DFT results

Calculations on Sr3In4Ga2(010) in C2/m (4.9 Å thick layer) with HSE06 yield a density of electronic states g(E) within roughly 0.2 eV on either side of the Fermi level of 0.512 states/eV per atom.
With r2SCAN+U shifted to the HSE06 gap, we obtain for FeV(P2O7)2 in P1 a computed offset of the absorption onset above the band gap of 0.02 eV, an absorption threshold for vertical transitions at α = 10 μm⁻¹ of 2.71 eV, a 589 nm absorption coefficient due to k-conserving transitions of 0.00 per μm and a theoretical maximum power conversion efficiency of a 0.5 μm thick solar cell from direct absorption of 13.9 %.
Calculations on a hole trapped by its own lattice distortion in AlV3O9 in C2/c with r²SCAN yield a polaron stabilization energy of 0.43 eV, an Et − Ev of 1.08 eV, a lattice distortion energy of 0.65 eV and a hopping energy barrier E_hop of 0.17 eV.
With r2SCAN with HSE06 band edges, we obtain for a Sr self-interstitial (Sr_i) in Sr2(CN2)Cl2 in C2/m (remark: further charges may be stable) a zero-phonon energy for hole capture at a centre of charge 0 of 3.80 eV, an E_rel (h⁺ capture at q = 0) of 1.19 eV, a ⟨ħω⟩ (h⁺ capture, initial q = 0) of 86 meV, a classical barrier height Eb for nonradiative h⁺ capture at q = 0 of 1.42 eV, a peak emission energy Eem for hole capture at charge 0 (if radiative) of 2.60 eV and a photoluminescence linewidth at 300 K for recombination of a valence-band hole with the defect in charge state 0 of 0.78 eV.
With r²SCAN, we obtain for Ti7TaN8 in Fm-3m (at 600 K) a median mean free path of heat-carrying phonons of 23 nm, a median group velocity of heat-carrying phonons of 4.0 km s⁻¹ and a median lifetime of heat-carrying phonons of 6.2 ps.
Calculations on TmCuS2 in Pnma with r²SCAN yield a hole effective mass along the b axis of 0.74 mₑ, a m*h,∥c of 1.3 mₑ and an effective mass of holes in the a direction of 2.1 mₑ.
Calculations on LaSb5O12 in R-3m (300 K) with r²SCAN yield a phonon frequency below which 50% of the heat is carried of 51 cm⁻¹ and a phonon frequency below which 90% of the heat is carried of 200 cm⁻¹.
Calculations on the MoP(10-10)/NiSb(10-10) interface with r2SCAN+rVV10 yield a work of separation W_sep of 0.99 J m-2, a shortest distance across the interface of 2.32 Å and a contact potential difference Φ(film) − Φ(substrate) of 0.65 eV.
With GGA-PBEsol, we obtain for the (11-20) surface of CsZnAs in P-6m2 (10.6 Å film) a computed E_gap of 1.03 eV.
With r2SCAN+rVV10 with HSE06 band edges, we obtain for WSi2(110)/hexagonal GaN(11-20), coincidence cell 2 (remark: this method failed a lab check: a barrier's change between two metals on one substrate) an Ec − EF at the interface of 0.994 eV and an EF − Ev at the interface of 2.21 eV.
Calculations on Y3InO in C2/c with r²SCAN (remark: metallic, and in good metals electrons carry most of the heat) yield a bulk-to-shear modulus ratio of 2.05, a vl of 4.44 km s⁻¹, a shear-wave speed cs of 2.41 km s⁻¹, a mean sound velocity vm of 2.69 km s⁻¹, a θ_Debye of 278 K and a minimum lattice contribution to the thermal conductivity of 0.62 W/m-K.
Calculations on NdFe2Ge2 in I4/mmm with r²SCAN yield a worst-axis resistivity scaling figure of merit ρ0 × λ of 19.5 ×10⁻¹⁶ Ω m² and a degree of spin polarization of the current of 62 %.